compound, space group, functional, result
InAsSe3, "Cmc2_1, #36", r2SCAN+rVV10, unit cell volume 493.8 Å³; number of formula units Z 4
In3AgLa, "I4mm, #107", BEEF-vdW, unit cell volume (Z = 2) 269.6 Å³; volume per atom 26.96 Å³
L12 Ir3Hf, -, r²SCAN, unit cell volume 61.12 Å³; number of formula units Z 1; volume per atom 15.28 Å³
ilmenite-type MgGeO3, R-3, LDA, "unit cell volume (hexagonal axes, 30 atoms) 284.1 Å³"